First-principles data

crystal & symmetry & system & functional & remark & result \\
\hline
RbK3Np2Te6 & C2/m & - & r²SCAN+rVV10 & - & volume per atom 38.3 Å3/atom \\
VS3 & P21/m & - & r²SCAN+rVV10 & - & exfoliation energy without layer relaxation 24.8 meV Å⁻²; bulk interlayer spacing 8.82 Å; shortest interatomic distance between layers 3.33 Å \\
anatase TiO2 & I4_1/amd & titanium–oxygen divacancy & r2SCAN & the host may rearrange around v_O–v_Ti(+2); a lower state of v_O–v_Ti(+2) may be missing; the host may rearrange around v_O–v_Ti(+1) & (2+/1+) charge transition level above the VBM 0.41 eV \\
BaIn4 & I4/mmm & - & r2SCAN & - & distance between nearest indium atoms 2.84 Å; nearest-neighbour Ba–In distance 3.81 Å \\
HfTaGe & P4/nmm & - & LDA & doubtful: it includes the strain energy of another functional's geometry & enthalpy of formation -0.59 eV atom⁻¹ \\
cubic antiperovskite PdCu3N & - & holes & r²SCAN+SOC & The undoped crystal's own electrons and holes change the coefficient by 10 μV/K or more up to 10²⁰ per cm³ at 300 K, up to 10²¹ at 600 K and up to 10²¹ at 900 K, and the second set's often at heavier doping and lower temperature too. Those values, of which some even have their sign reversed, hang on the overlap, and on giving electrons and holes the same relaxation time. r2SCAN can close a real gap. HSE06 gives these bands no gap & Seebeck coefficient (1e+18 cm⁻³ doping, 900 K) -20 μV/K; Seebeck coefficient (1e+19 cm⁻³ doping, 900 K) -19 μV/K; Seebeck coefficient (1e+20 cm⁻³ doping, 900 K) -9 μV/K; Seebeck coefficient (1e+21 cm⁻³ doping, 900 K) 41 μV/K \\
Bi3CuS5 & C2/m & - & r²SCAN+SOC & The undoped crystal's own electrons and holes change the coefficient by 10 μV/K or more up to 10¹⁹ per cm³ at 300 K, up to 10²⁰ at 600 K and up to 10²⁰ at 900 K, and the second set's often at heavier doping and lower temperature too. Those values, of which some even have their sign reversed, hang on the gap, and on giving electrons and holes the same relaxation time. r2SCAN usually makes a gap too narrow. HSE06 gives these bands a gap of 0.38 eV & Seebeck coefficient S of the undoped material at 300 K along the principal axis of lowest conductivity -125 μV/K; Seebeck coefficient S of the undoped material at 600 K along the principal axis of lowest conductivity -82 μV/K; Seebeck coefficient S of the undoped material at 900 K along the principal axis of lowest conductivity -91 μV/K \\
tetragonal Fe3B & I-4 & (101) facet, terminated by a half-occupied layer of Fe over FeB and, on the other side, terminated by a half-occupied layer of Fe over B & r2SCAN & - & mean specific surface energy 2.67 J/m²; tensile surface stress averaged over both faces and all in-plane directions 2.1 N/m \\
TiCu2Ga3 & Cmmm & - & r2SCAN & - & R(450 nm) 54 %; R(550 nm) 51 %; R(633 nm) 52 %; R(650 nm) 53 % \\
Tl2LaP2S7 & C2/m & - & r²SCAN+rVV10 & - & effective hole mass parallel to b 0.52 m0; hole eff. mass (9° from bc-plane normal) 1.8 m0; hole effective mass at 9° from the c axis 20 m0 \\
C30H20Co2N6O8 & P-1 & - & r²SCAN+rVV10 & - & elastic shear modulus 8.6 GPa; modulus of elasticity 22.3 GPa; Poisson's ratio ν 0.29; density 1.85 g/cm3; bulk modulus B 15.7 GPa; universal elastic anisotropy (AU) 4.6 \\
MgPd2Al5 & Immm & - & r2SCAN & - & C44 36.1 GPa; C55 41.4 GPa; C66 60.8 GPa \\
BaCuCrS3 & P21/m & - & r2SCAN & - & C11 78.7 GPa; C12 40.3 GPa; C13 47.6 GPa; C22 140 GPa; C23 33.0 GPa; C33 123 GPa \\
SrMn6O12 & C2/m & - & r²SCAN+U & - & effective hole mass parallel to b 1.3 m0; hole effective mass at 3° from the normal to the ab plane 47 m0 \\
Mn2HfWO8 & Cmmm & - & r²SCAN+U & - & conduction-band effective mass along a 0.51 m0; electron effective mass along [001] 3.3 m0; conduction-band effective mass along b 20 m0 \\
Y4ZrAl5 & P4/mmm & - & r2SCAN & - & density of electronic states at εF 0.37 per eV per atom \\
CoTaTe2 & P21/c & - & r²SCAN+rVV10 & - & L* (CIELAB colour) 70; colour parameter a* 1; CIE b* -1; C*ab 2 \\
V2MnGe & Ama2 & - & r2SCAN & - & net magnetization 0.19 T; spin polarisation P(EF) 20 % \\
Hf6CO2 & P-31m & - & LAK & doubtful: it includes the strain energy of another functional's geometry & enthalpy of formation -1.45 eV atom⁻¹ \\
ScAsS & Pnma & - & r2SCAN & - & magnetization M 0.00 μB per atom \\
NH5VSe2O7 & P21/m & - & r²SCAN+U & - & mean V spin magnetic moment including the spin polarization it induces 1 μB \\
CsKH2Br4 & I422 & - & HSE06 & - & volume per atom 33.0 Å3/atom \\
Ba2SrBi2 & P4/mbm & - & r²SCAN+rVV10 & - & orbital-resolved DOS at EF for Ba 5d (eV⁻¹ per Ba atom) 0.041; orbital-resolved DOS at EF for Sr 4d (eV⁻¹ per Sr atom) 0.095; orbital-resolved DOS at EF for Bi 6s (eV⁻¹ per Bi atom) 0.001; orbital-resolved DOS at EF for Bi 6p (eV⁻¹ per Bi atom) 0.091 \\
SrNi2Fe(PO4)3 & Imma & - & r²SCAN+U & - & Ni 3d electron count per atom (filled states) 8.2; occupied Ni 3d band centre relative to the VBM -2.40 eV; Fe 3d electron count per atom (filled states) 5.6; occupied Fe 3d band centre relative to the VBM -6.01 eV; P 3p electron count per atom (filled states) 1.0; occupied P 3p band centre relative to the VBM -5.43 eV \\
PdGaF6 & P-1 & - & r2SCAN & - & rms displacement of Pd along the a axis at 298 K 0.077 Å; root mean square displacement (RMSD) of Pd along the crystallographic b axis at 298 K 0.076 Å; square root of the c-axis mean-square displacement (MSD) of Pd at 298 K 0.072 Å; rms displacement of Ga along the a axis at 298 K 0.083 Å; root mean square displacement (RMSD) of Ga along the crystallographic b axis at 298 K 0.079 Å; square root of the c-axis mean-square displacement (MSD) of Ga at 298 K 0.078 Å \\
K2Th2S5 & Cmce & - & r²SCAN+rVV10 & - & elastic shear modulus 25 GPa; modulus of elasticity 63 GPa \\
IrAsBr2 & P3m1 & - & r²SCAN+rVV10 & - & distance to the convex hull 49 meV per atom; atomisation energy per atom 3.81 eV atom⁻¹; density 7.43 g/cm3; ΔHf (incl. SOC) -0.393 eV atom⁻¹ \\
Mg2HgZnS4 & I-42m & - & MACE-MPA-0 (machine-learned potential) & - & bulk modulus B0 58 GPa \\
RbLiHgS2 & I-4m2 & - & r2SCAN & - & volume per atom 24.4 Å3/atom \\
Ba2Mg16Al & R3m & - & r2SCAN & - & orbital-resolved DOS at EF for Ba 5d (eV⁻¹ per Ba atom) 1.16; orbital-resolved DOS at EF for Al 3p (eV⁻¹ per Al atom) 0.57 \\
Hf2NiSb & P2_1/m & - & r2SCAN & - & C44 95.0 GPa; C55 58.0 GPa; C66 80.4 GPa; C15 -21.1 GPa; C25 5.1 GPa; C35 -13.6 GPa \\
CsAgF5 & C2/m & constrained to the FrAgF5 lattice & r2SCAN & - & mean density of states in a window of roughly ±0.2 eV centred on EF 0.075 states/eV per atom \\